DFT results

Sc5Al3C4 in P4/mbm by DFT-r2SCAN => reflectivity (450 nm) 43 %, reflectivity (550 nm) 44 %, reflectivity (633 nm) 43 %, reflectivity (650 nm) 43 %
W6Mo in R-3 by DFT-r2SCAN => reflectivity (450 nm) 52 %, reflectivity (550 nm) 56 %, reflectivity (633 nm) 55 %, reflectivity (650 nm) 55 %